1. CuFe<sub>3</sub>Ni<sub>12</sub> (space group P4/mmm, tetragonal): r²SCAN energy above the convex hull 10 meV atom⁻¹, cohesive energy 4.70 eV atom⁻¹, D(E<sub>F</sub>) 0.62 per eV per atom, bare Sommerfeld coefficient 23.5 mJ/(mol K²), volumetric mass density 8.98 g/cm3
2. CoCuMnTe<sub>3</sub> (space group P2<sub>1</sub>/m, monoclinic): r2SCAN+rVV10 energy above the convex hull 78 meV atom⁻¹, cohesive energy 3.56 eV atom⁻¹, D(E<sub>F</sub>) 0.30 per eV per atom, bare Sommerfeld coefficient 4.32 mJ/(mol K²), volumetric mass density 6.55 g/cm3, energy of formation including the spin-orbit interaction -0.211 eV atom⁻¹